A (121) slab of Y₇ZrW₄N₁₆ [Pm] was studied in r2SCAN, where its surface energy equals 1.28 J m-2. Within r2SCAN, KF [Fm3̄m] is found to have a K0 of 35 GPa. In experiments on it, the bulk modulus is 30.5 GPa (NaCl structure, 298 K, adiabatic). Gd₂Te₄SO₁₄ [P1̄] was studied in r2SCAN, where its EFG tensor eigenvalue Vzz for S equals -1.39 ×10²¹ V/m², its EFG asymmetry parameter η at the S site equals 0.64, its magnitude of e²qQ/h at the S site equals 2.33 MHz and its highest S NQR frequency equals 1.24 MHz. Tl₂HfI₂Br₄ [C2/m] was studied in r2SCAN+rVV10, where its EFG tensor eigenvalue Vzz for I equals 16.6 ×10²¹ V/m², its EFG asymmetry parameter η at the I site equals 0.08, its magnitude of e²qQ/h at the I site equals 276 MHz, its highest I NQR frequency equals 82.8 MHz, its EFG tensor eigenvalue Vzz for Br equals 10.1 ×10²¹ V/m² and its EFG asymmetry parameter η at the Br site equals 0.26. Mg4CuZn [I422] was studied in PET-OMat-S (machine-learned potential), where its heat of formation equals -0.10 eV per atom. YAcPuO₆ [P3̄1c] was studied in r2SCAN+U, where its average QTAIM atomic volume of Y equals 12.8 Å^3, its average QTAIM atomic volume of Ac equals 23.4 Å^3, its average QTAIM atomic volume of Pu equals 13.9 Å^3 and its average QTAIM atomic volume of O equals 16.5 Å^3. Within r2SCAN, Ir₃Ge₄ [C2/m] is found to have an elastic constant C11 of 221 GPa, an elastic constant C12 of 113 GPa, an elastic constant C13 of 80.0 GPa, an elastic constant C22 of 173 GPa, an elastic constant C23 of 152 GPa and an elastic constant C33 of 242 GPa. ZrGaSi [Cmcm] was studied in r2SCAN, where its net magnetization equals 0.00 μ_B/atom. Within r2SCAN+rVV10 with HSE06 band edges, Se_As in monoclinic As₂Se₃ [P2₁/c] (on the 4e position, fractional coordinates 0.37, 0.2, 0.76) is found to have a PL band width W(300 K) for electron capture by the 0 state of 0.36 eV. Within r2SCAN+rVV10 with HSE06 band edges, Va_Rb in Rb₂Pt₃S₄ [Fmmm] (optimal growth conditions for forming the defect) (remark: further charges may be stable) is found to have a defect formation energy ΔHD,q (q = 0, EF = EV) of 1.30 eV and a defect formation energy ΔHD,q (q = -1, EF = EV) of 1.75 eV. Li₄HfS₄ [C2/m] was studied in r2SCAN, where its electron effective mass for density of states calculations equals 2.2 m_0, its effective DOS Nc (T = 300 K) equals 8.3e+19 per cm³, its energy distance from the lowest conduction band to the next equals 1.57 eV, its effective hole mass equals 0.68 m_0, its valence band DOS mass equals 1.1 m_0 and its 300 K effective density of valence-band states NV equals 2.9e+19 per cm³. Within r2SCAN+rVV10, RbAu₄Sb₁₂ [Im3̄] is found to have a ρ_calc of 8.22 g/cm^3, a decomposition energy ΔEd (compound minus competing phases) of 45 meV atom⁻¹, an atomisation energy per atom of 2.99 eV per atom and a DOS at the Fermi level of 0.22 per eV per atom. Within rigid-ion Morse (force field), Mg₃ZnO₄ [Cmmm] (-2% biaxial strain parallel to (001)) is found to have an average volume per atom of 9.2 Å³ per atom. TiPdNiSn [F4̄3m] was studied in r2SCAN (remark: without LO-TO splitting), where its highest optical phonon frequency at Γ equals 197 cm⁻¹. Sr on Hf's site in monoclinic HfO2 [P21/c] was studied in r2SCAN with HSE06 band edges (remark: further charges may be stable), where its zero-phonon line energy E_ZPL for capture of an electron by the defect with charge -1 equals 4.29 eV, its Franck–Condon shift for electron capture at charge -1 equals 1.33 eV, its mean phonon energy ħω for electron capture at q = -1 equals 64 meV, its lower limit of the Huang-Rhys parameter for electron capture at q = -1 equals 20.7, its classical energy barrier to non-radiative electron capture by the defect in charge state -1 equals 1.64 eV and its emission peak energy for radiative electron capture in charge state -1 equals 2.96 eV. P3221 SiO2(10-10) on R-3c Cr2O3(01-12) was studied in r2SCAN+rVV10, where its closest atomic contact across the interface equals 1.66 Å. Within the Bethe-Salpeter equation (on r2SCAN's bands), CaInBr3 [Cmcm] (gap: G0W0) is found to have a BSE-calculated electron–hole binding energy of the lowest-lying spin-singlet exciton of 0.475 eV, a splitting between the lowest singlet and the first non-dark singlet of 68 meV and a singlet–triplet energy gap ΔEST of 802.5 meV. Within r2SCAN with spin–orbit coupling, Ag₂GaAlO₄ [P3̄m1] is found to have a thermoelectric power of the undoped crystal at 900 K with density-of-states scattering of -784 μV K⁻¹. Within HSE06, Cd₂HgSe₃ [Imm2] is found to have a calculated smallest valence-to-conduction band gap at the same k-point of 0.920 eV. Zr3ZnC2 [P63/mmc] was studied in r2SCAN, where its ε″ (interband, 3 eV) equals 15 and its ε″ (interband, 5 eV) equals 8.1. RuPd₂In₃ [P4/mmm] was studied in r2SCAN, where its Fermi-level DOS projected onto Ru 4d orbitals (per eV per Ru atom) equals 0.63, its Fermi-level DOS projected onto Pd 4d orbitals (per eV per Pd atom) equals 0.21, its Fermi-level DOS projected onto In 5s orbitals (per eV per In atom) equals 0.041 and its Fermi-level DOS projected onto In 5p orbitals (per eV per In atom) equals 0.23. Within r2SCAN, Pt₃Si [P4/mbm] is found to have a K0 of 238 GPa. Sn substituting for Ge in Mg2Ge2PAs3 [C2] (1 in 8) was studied in HSE06 (remark: doubtful: it includes the strain energy of another functional's geometry), where its substitutional energy equals -0.06 eV. YCr₂S₄ [Imma] was studied in r2SCAN shifted to the HSE06 gap, where its n∞ equals 2.64, its optical permittivity ε_opt equals 6.94, its n(589 nm) equals 3.21, its optical birefringence (λ → ∞) equals 0.142, its double refraction for 589 nm light equals 0.688 and its direct absorption onset at α = 1 μm⁻¹ equals 2.03 eV. Mg₃Cd₂Zn₃O₈ [Cm] (P = 12 GPa) was studied in PBEsol, where its average volume per atom equals 11.9 Å³ per atom. Mg_In in In₂GeS₄ [Pnma] (multiplicity 4, Wyckoff letter c, fractional position 0.12, 0.25, 0.64) was studied in HSE06, where its trap level Et − Ev (−1/+1) equals 0.21 eV and its trap depth Ec − Et (−1/+1) equals 1.09 eV. Cu₂SnO₃ [Imm2] was studied in r2SCAN (remark: has imaginary modes), where its maximum imaginary frequency in the phonon spectrum (given as negative) equals -63 cm⁻¹. A (112̄0) slab of MnFeNi₂ [R3m] (6.1 Å thick film) was studied in r2SCAN, where its density of states N(E) averaged over approximately EF ± 0.2 eV equals 0.763 states/eV per atom, its spin polarization near the Fermi level equals -68.17 % and its highest spin magnetic moment among all atomic sites equals 4.141 Bohr magnetons. La₂Au₂As₃ [C2/m] was studied in r2SCAN, where its closest As–As contact distance equals 2.46 Å, its nearest-neighbour Au–As distance equals 2.57 Å and its nearest-neighbour La–As distance equals 3.04 Å. Within r2SCAN+rVV10, BaLaAlSe₄ [P2₁/m] (remark: has imaginary modes) is found to have a maximum imaginary frequency in the phonon spectrum (given as negative) of -41 cm⁻¹, a maximum phonon frequency of 416 cm⁻¹ and a highest zone-center longitudinal optical phonon frequency of 416 cm⁻¹. ScHf₂TaCo₈ [R3m] was studied in r2SCAN, where its DOS at the Fermi level (SOC included) equals 0.53 per eV per atom and its cohesive energy Ec including the spin-orbit interaction equals 5.26 eV per atom. SrSc₃₄O₅N₃₀ [I4/m] was studied in r2SCAN, where its ρ_calc equals 4.38 g/cm^3, its decomposition energy ΔEd (compound minus competing phases) equals 31 meV atom⁻¹, its atomisation energy per atom equals 6.57 eV per atom and its DOS at the Fermi level equals 0.11 per eV per atom.